Formula	Space group	Functional	Result
Co5Y2B2	Cmcm	r2SCAN	volume of the unit cell (72 atoms) 886.3 Å³
PtTeCl2	P-1	r²SCAN+rVV10	volume of the unit cell 195.9 Å³; number of atoms in the cell 8; volume per atom 24.49 Å³